Q: What does PET-MAD-S 1.6 (machine-learned potential) give for Bi3 La4 Sb1 Y4 (space group I4mm, tetragonal)?
A: The volume of the conventional unit cell (Z = 2) is 767.1 Å³ and the volume per atom is 31.96 Å³.

Q: What does PBEsol give for Li15Sr2Ga2 (space group R-3m)?
A: The volume of the conventional unit cell (hexagonal axes) is 1223 Å³ and the number of atoms in the cell is 57.

Task: estimate the r²SCAN result for Ge1 S2 Y3 (space group P-3m1, trigonal).
Answer: volume of the conventional unit cell 137.0 Å³ and number of formula units Z 1

Q: What does r²SCAN+D3(BJ)-ATM give for Hf1 Pt2 S6 (space group R-3, rhombohedral)?
A: The volume of the conventional unit cell (hexagonal axes) is 558.6 Å³ and the number of formula units Z is 3.

Q: What does CHGNet 0.3.0 (machine-learned potential) give for N2 Pb1 Ti1 (space group P4/nmm, tetragonal)?
A: The volume of the conventional unit cell (8 atoms) is 118.0 Å³ and the volume per atom is 14.75 Å³.

Q: What does r²SCAN give for Sr5CaRu3H18 (space group I-4m2)?
A: The volume of the conventional unit cell is 639.9 Å³ and the number of atoms in the cell is 54.

Task: estimate the r²SCAN+D3(BJ) result for Br1 C5 Cl3 O1 S1 (space group P21/c, monoclinic).
Answer: volume of the conventional unit cell (44 atoms) 872.5 Å³

Q: What does PBEsol give for Pb3 Po1 Zr5 (space group P63/mcm, hexagonal)?
A: The volume of the conventional unit cell (18 atoms) is 414.5 Å³.

Q: What does r²SCAN give for SrPd3P2 (space group C2/m)?
A: The volume of the conventional unit cell is 418.3 Å³ and the number of atoms in the cell is 24.

Q: What does PBEsol give for Co4 Ni1 Pd3 (space group R-3m, rhombohedral)?
A: The volume of the conventional unit cell (hexagonal axes) is 293.0 Å³ and the number of atoms in the cell is 24.

Q: What does RPBE give for Hf1 Ta3 (space group P-6m2, hexagonal)?
A: The volume of the conventional unit cell is 79.38 Å³ and the number of atoms in the cell is 4.

Q: What does optB88-vdW give for Al1 C2 In1 Nb4 (space group P-6m2, hexagonal)?
A: The volume of the conventional unit cell is 123.6 Å³ and the number of formula units Z is 1.

Q: What does HSE06+D3 give for HgHCO3 (space group C2/m, monoclinic)?
A: The volume of the conventional unit cell is 335.8 Å³ and the number of formula units Z is 4.

Task: estimate the r²SCAN result for Al6 Sc2 Y1 (space group P6/mmm, hexagonal).
Answer: volume of the conventional unit cell (Z = 1) 173.0 Å³

Task: estimate the r²SCAN+rVV10 result for stannite-type Cu2HgGeTe4.
Answer: volume of the conventional unit cell 450.7 Å³ and number of formula units Z 2

Task: estimate the HSE06 result for MnAu2Ga (space group Fm-3m).
Answer: volume of the conventional unit cell (Z = 4) 269.3 Å³

Task: estimate the r²SCAN result for MgSb4O8 (space group P1).
Answer: volume of the conventional unit cell 207.9 Å³ and number of formula units Z 1

Q: What does PBEsol give for Fe3Sn (space group P63/mmc)?
A: The volume of the conventional unit cell (8 atoms) is 105.5 Å³.

Q: What does SevenNet-l3i5 (machine-learned potential) give for C5 N1 Nb2 Ta4 (space group Cm, monoclinic)?
A: The volume of the conventional unit cell (24 atoms) is 279.2 Å³.

Q: What does PBE give for Dy9Cr4B (space group P63/mmc)?
A: The volume of the conventional unit cell is 656.3 Å³ and the number of atoms in the cell is 28.

Q: What does vdW-DF-cx give for Cl1 H1 Lu1 (space group R-3m, rhombohedral)?
A: The volume of the conventional unit cell (hexagonal axes) is 300.7 Å³ and the number of atoms in the cell is 18.

Task: estimate the r²SCAN result for cadmium (space group Fm-3m, cubic).
Answer: volume of the conventional unit cell 86.83 Å³ and number of atoms in the cell 4

Q: What does r²SCAN give for cubic germanium telluride (space group Fm-3m, cubic)?
A: The volume of the conventional unit cell (8 atoms) is 212.9 Å³.

Task: estimate the PBE+D3(BJ) result for beta-lithium sulfate (space group P21/c, monoclinic).
Answer: volume of the conventional unit cell 327.4 Å³, number of formula units Z 4 and volume per atom 11.69 Å³

Q: What does r²SCAN give for rubidium metatitanate (space group C2/c, monoclinic)?
A: The volume of the conventional unit cell (Z = 12) is 1510 Å³ and the volume per atom is 20.97 Å³.

Task: estimate the PBEsol result for CsCl-type ruthenium aluminide.
Answer: volume of the conventional unit cell (Z = 1) 26.34 Å³ and volume per atom 13.17 Å³

Q: What does PBEsol give for Al1 Cu1 Y1 (space group P-62m, hexagonal)?
A: The volume of the conventional unit cell is 167.0 Å³ and the number of formula units Z is 3.

Q: What does MACE-MPA-0 (machine-learned potential) give for CsCl-type LaCd (space group Pm-3m, cubic)?
A: The volume of the conventional unit cell is 61.13 Å³, the number of formula units Z is 1 and the volume per atom is 30.56 Å³.

Task: estimate the PBEsol result for Co3B (space group Pnma).
Answer: volume of the conventional unit cell 144.2 Å³, number of atoms in the cell 16 and volume per atom 9.015 Å³

Task: estimate the r²SCAN result for As6 Ga1 In6 Sb1 (space group R3m, rhombohedral).
Answer: volume of the conventional unit cell (hexagonal axes, Z = 3) 1199 Å³

Q: What does rev-vdW-DF2 give for hafnium silicon telluride (space group P-3m1, trigonal)?
A: The volume of the conventional unit cell (Z = 2) is 137.5 Å³.

Task: estimate the PBEsol result for Ga4 Mg1 Sr1 (space group P-6m2, hexagonal).
Answer: volume of the conventional unit cell 123.5 Å³ and number of formula units Z 1